First-principles data

Pt<sub>4</sub>Si<sub>4</sub>Y<sub>3</sub> in Immm / r2SCAN / E<sub>hull</sub> 14 meV atom⁻¹ / cohesive energy E<sub>c</sub> 6.11 eV per atom / electronic density of states at the Fermi level N(E<sub>F</sub>) 0.57 per eV per atom / γ<sub>band</sub> 14.9 mJ/(mol K²) / ρ<sub>calc</sub> 9.43 g/cc / spin-orbit-corrected formation energy per atom -1.212 eV per atom
CdInLa<sub>2</sub> in Fm-3m / r2SCAN / E<sub>hull</sub> 0.0 meV atom⁻¹ / cohesive energy E<sub>c</sub> 3.36 eV per atom / electronic density of states at the Fermi level N(E<sub>F</sub>) 0.56 per eV per atom / γ<sub>band</sub> 5.28 mJ/(mol K²) / ρ<sub>calc</sub> 6.79 g/cc
Al<sub>5</sub>NbZr<sub>6</sub> in P2/m / r2SCAN / E<sub>hull</sub> 89 meV atom⁻¹ / cohesive energy E<sub>c</sub> 5.28 eV per atom / electronic density of states at the Fermi level N(E<sub>F</sub>) 0.69 per eV per atom / γ<sub>band</sub> 19.6 mJ/(mol K²) / ρ<sub>calc</sub> 5.51 g/cc
Rh<sub>2</sub>TaTe<sub>6</sub> in C2/m / r2SCAN+rVV10 / E<sub>hull</sub> 79 meV atom⁻¹ / cohesive energy E<sub>c</sub> 4.29 eV per atom / electronic density of states at the Fermi level N(E<sub>F</sub>) 0.41 per eV per atom / γ<sub>band</sub> 8.73 mJ/(mol K²) / ρ<sub>calc</sub> 8.45 g/cc / spin-orbit-corrected formation energy per atom -0.391 eV per atom
Y4PtAsS2 in P2/m / r2SCAN / E<sub>hull</sub> 71 meV atom⁻¹ / cohesive energy E<sub>c</sub> 5.74 eV per atom / electronic density of states at the Fermi level N(E<sub>F</sub>) 0.49 per eV per atom / γ<sub>band</sub> 9.20 mJ/(mol K²) / ρ<sub>calc</sub> 6.22 g/cc / spin-orbit-corrected formation energy per atom -1.868 eV per atom
AgIn<sub>5</sub>Zr<sub>6</sub> in Cmmm / r2SCAN / E<sub>hull</sub> 13 meV atom⁻¹ / cohesive energy E<sub>c</sub> 4.45 eV per atom / electronic density of states at the Fermi level N(E<sub>F</sub>) 0.71 per eV per atom / γ<sub>band</sub> 19.9 mJ/(mol K²) / ρ<sub>calc</sub> 7.89 g/cc
BiNaPb in Cmc2<sub>1</sub> / r2SCAN+rVV10 / E<sub>hull</sub> 1 meV atom⁻¹ / cohesive energy E<sub>c</sub> 2.52 eV per atom / electronic density of states at the Fermi level N(E<sub>F</sub>) 0.20 per eV per atom / γ<sub>band</sub> 1.38 mJ/(mol K²) / ρ<sub>calc</sub> 7.68 g/cc / spin-orbit-corrected formation energy per atom -0.262 eV per atom
AlMn<sub>4</sub>Ti in F-43m / r2SCAN / E<sub>hull</sub> 105 meV atom⁻¹ / cohesive energy E<sub>c</sub> 3.63 eV per atom / electronic density of states at the Fermi level N(E<sub>F</sub>) 0.58 per eV per atom / γ<sub>band</sub> 8.22 mJ/(mol K²) / ρ<sub>calc</sub> 6.12 g/cc
CHfInTi in P-6m2 / r2SCAN / E<sub>hull</sub> 24 meV atom⁻¹ / cohesive energy E<sub>c</sub> 6.05 eV per atom / electronic density of states at the Fermi level N(E<sub>F</sub>) 0.26 per eV per atom / γ<sub>band</sub> 2.44 mJ/(mol K²) / ρ<sub>calc</sub> 8.97 g/cc / spin-orbit-corrected formation energy per atom -0.786 eV per atom
Pd<sub>5</sub>Sc<sub>6</sub> in Cmmm / r2SCAN / E<sub>hull</sub> 46 meV atom⁻¹ / cohesive energy E<sub>c</sub> 4.86 eV per atom / electronic density of states at the Fermi level N(E<sub>F</sub>) 0.57 per eV per atom / γ<sub>band</sub> 14.7 mJ/(mol K²) / ρ<sub>calc</sub> 6.35 g/cc
La<sub>2</sub>MnPd<sub>3</sub>Sn<sub>4</sub> in P-4m2 / r2SCAN / E<sub>hull</sub> 11 meV atom⁻¹ / cohesive energy E<sub>c</sub> 4.42 eV per atom / electronic density of states at the Fermi level N(E<sub>F</sub>) 0.40 per eV per atom / γ<sub>band</sub> 9.4 mJ/(mol K²) / ρ<sub>calc</sub> 8.14 g/cc / spin-orbit-corrected formation energy per atom -0.776 eV per atom
Cu<sub>9</sub>Si<sub>2</sub>Sr in I4<sub>1</sub>/amd / r2SCAN / E<sub>hull</sub> 32 meV atom⁻¹ / cohesive energy E<sub>c</sub> 3.98 eV per atom / electronic density of states at the Fermi level N(E<sub>F</sub>) 0.39 per eV per atom / γ<sub>band</sub> 11.2 mJ/(mol K²) / ρ<sub>calc</sub> 7.24 g/cc
AgAu<sub>2</sub>Mg<sub>2</sub> in C2/m / r2SCAN / E<sub>hull</sub> 100 meV atom⁻¹ / cohesive energy E<sub>c</sub> 3.02 eV per atom / electronic density of states at the Fermi level N(E<sub>F</sub>) 0.26 per eV per atom / γ<sub>band</sub> 3.05 mJ/(mol K²) / ρ<sub>calc</sub> 10.44 g/cc / spin-orbit-corrected formation energy per atom -0.397 eV per atom
NiZn<sub>2</sub>Zr in Pmmn / r2SCAN / E<sub>hull</sub> 36 meV atom⁻¹ / cohesive energy E<sub>c</sub> 3.67 eV per atom / electronic density of states at the Fermi level N(E<sub>F</sub>) 0.57 per eV per atom / γ<sub>band</sub> 5.40 mJ/(mol K²) / ρ<sub>calc</sub> 7.67 g/cc
Y5Co5Ga in Cmcm / r2SCAN / E<sub>hull</sub> 51 meV atom⁻¹ / cohesive energy E<sub>c</sub> 4.47 eV per atom / electronic density of states at the Fermi level N(E<sub>F</sub>) 0.61 per eV per atom / γ<sub>band</sub> 15.7 mJ/(mol K²) / ρ<sub>calc</sub> 6.16 g/cc
Zr2GaAl5 in Pbam / r2SCAN / E<sub>hull</sub> 37 meV atom⁻¹ / cohesive energy E<sub>c</sub> 4.52 eV per atom / electronic density of states at the Fermi level N(E<sub>F</sub>) 0.44 per eV per atom / γ<sub>band</sub> 8.24 mJ/(mol K²) / ρ<sub>calc</sub> 4.73 g/cc